PdPt$_4$Ga$_2$Al in No. 55
functional: DFT (PBE)
net moment: 0.00 μB/formula unit

La$_3$BeScS$_7$ in No. 173
functional: hybrid DFT (HSE06)
magnetic moment per formula unit: 0.00 μB

rock-salt AgBr in No. 225
functional: hybrid DFT (HSE06)
magnetic moment: 0.00 μB/formula unit

Li2Cu3Al in R-3m
functional: DFT (r2SCAN)
total spin moment: 0.00 μB per formula unit

Mn$_2$Co$_3$Ir in No. 164
functional: DFT (r2SCAN)
magnetic moment: 13.73 μB/formula unit

LiBa4BiTe3 in Pmmn
functional: r²SCAN+rVV10
total magnetic moment: 0.00 μB per formula unit

La$_2$ZnNiO$_6$ in No. 148
functional: r²SCAN+U
total spin moment: 0.00 μB per formula unit

K2PtBr5 in P-1
functional: DFT (r2SCAN)
total magnetic moment: 0.00 μB/formula unit

Na11HgMo4F22 in P1
functional: r²SCAN+U
magnetic moment: 0.00 μB per formula unit

Sr$_2$ZrTeO$_6$ in No. 148
functional: DFT (r2SCAN)
total magnetic moment per formula unit: 0.00 μB

ScZrC in R-3m
functional: DFT (r2SCAN)
magnetic moment per formula unit: 0.00 μB

Na$_3$Li$_7$S$_5$ in No. 8
functional: r²SCAN+rVV10
total magnetic moment: 0.00 μB/formula unit

MgBe$_4$N$_3$ in No. 164
functional: DFT (r2SCAN)
net moment per formula unit: 0.00 μB

Ga2GeO5 in Pnnm
functional: hybrid DFT (HSE06)
total magnetization per formula unit: 0.00 Bohr magnetons

YMnVSi$_2$ in No. 119
functional: DFT (PBEsol)
remark: doubtful
total magnetic moment per formula unit: 0.80 μB

Gd$_3$YO$_6$ in No. 148
functional: DFT (r2SCAN)
total spin moment: 0.00 μB per formula unit

Sc8RuGa2 in C2/m
functional: DFT (r2SCAN)
total magnetic moment: 2.96 μB per formula unit

Bi2TiMoO8 in C2
functional: hybrid DFT (HSE06)
magnetic moment: 0.00 μB per formula unit

Ni$_2$HfTiO$_6$ in No. 146
functional: DFT (r2SCAN)
remark: another spin order may be lower
magnetic moment: 4.0 μB per formula unit

ZrOF$_2$·2H$_2$O in No. 58
functional: r²SCAN+rVV10
total magnetic moment: 0.00 μB per formula unit

MnPd6Cu2 in C2/m
functional: DFT (r2SCAN)
magnetic moment per formula unit: 0.00 μB

LiZnSiPN$_4$ in No. 82
functional: r²SCAN+rVV10
magnetic moment: 0.00 μB/formula unit

HfSn$_3$O$_5$ in No. 12
functional: r²SCAN+rVV10
magnetic moment: 0.00 μB/formula unit

YbUTe$_4$ in No. 44
functional: r²SCAN+rVV10
total spin moment: 0.00 μB per formula unit